compound; space group; system; measured; method; remark; result
Ag5ScF8; #82; -; -; r2SCAN meta-GGA; -; computed least direct gap 1.26 eV
amorphous SiB0.852 (mass density 2.244 g cm⁻³); -; -; -; r2SCAN+rVV10; a learned potential made the glass; "Young's modulus 140.310 GPa; mean coordination 4.717; mean bond length 2.078 Å; formation energy 0.323 eV/atom; pressure -4.170 GPa"
Sr2CoTaO6; #225; -; -; r2SCAN+U; -; "energy above hull 0.0 meV/atom; density 7.23 g/cm³; formation energy with spin-orbit coupling -2.869 eV/atom"
MnTa2S5; Cmcm; -; -; r2SCAN+rVV10; -; "mean Bader basin volume (Mn) 12.0 Å³; mean Bader basin volume (Ta) 12.1 Å³; mean Bader basin volume (S) 25.3 Å³"
FeGeO3 clinopyroxene; C2/c; at 600 K; -; r2SCAN+U; -; "lattice thermal conductivity within one 100 nm grain (a) 2.8 W/(m K); lattice thermal conductivity within one 100 nm grain (b) 2.4 W/(m K); lattice thermal conductivity within one 100 nm grain (c) 3.6 W/(m K)"
TbPuPBr2; #156; -; -; r2SCAN+rVV10; -; "plasma frequency 1.68 eV; rms Fermi velocity 3.13 ×10⁵ m/s; resistivity times mean free path 65.2 ×10⁻¹⁶ Ω m²; lowest plasma frequency 0.35 eV; highest plasma frequency 2.04 eV; resistivity times mean free path along best axis 44.1 ×10⁻¹⁶ Ω m²"
tetragonal HfO2 (101)/Ge (111) heterostructure, lattice match 2; -; -; the interface of Ge with HfO2: valence band offset 3 eV (Ge's edge is the higher, MOCVD film, internal photoemission), conduction band offset 2 eV (HfO2's edge is the higher, film, ALD with H2O, local epitaxy on Ge, internal photoemission); r2SCAN+rVV10 with HSE06 band edges; -; "valence offset (film less substrate) -4.17 eV; conduction offset (film less substrate) 1.47 eV"
LaSn2; #65; -; -; r2SCAN meta-GGA; -; "field gradient Vzz (La) 4.21 ×10²¹ V/m²; field gradient's asymmetry (La) 0.98; quadrupole coupling size (La) 21.0 MHz; highest NQR line (La) 4.03 MHz"
TiSnO3; #87; O monovacancy (VO), 8h position, fractional coordinates 0.05, 0.76, 0; -; r2SCAN+rVV10 with HSE06 band edges; "further charges may be stable; By its imaginary polar vibration the perfect crystal would distort at 0 K, and these numbers are for the undistorted form"; emission width at 300 K (hole capture at charge +1) 0.57 eV
Ba2GaSbN; #11; -; -; r2SCAN+rVV10; -; "unscreened plasma energy of free electrons 2.16 eV; least unscreened plasma energy over polarisations 1.03 eV; lowest plasmon 0.92 eV; width of clear window above plasmon 0.00 eV; sunlight absorbed by an opaque piece 69 %; daylight through a 10 nm film 49 %"
Cd5(SH)2S3BrCl; #8; -; -; HSE06+D3; -; formation energy -0.7 eV/atom
MgCo3Zn2; #156; -; -; r2SCAN meta-GGA; -; volume 13 Å³/atom